Simulation summary

MS-B86bl gives orthorhombic Al<sub>4</sub>CuIrNi<sub>2</sub> (space group Pmm2, No. 25) a volume of the unit cell of 100.9 Å³ and a number of atoms in the cell of 8.

PET-OMAD-S (machine-learned potential) gives tetragonal CaGe<sub>2</sub>Pd<sub>2</sub> (space group I4/mmm, No. 139) a volume of the unit cell of 183.7 Å³ and a number of formula units Z of 2.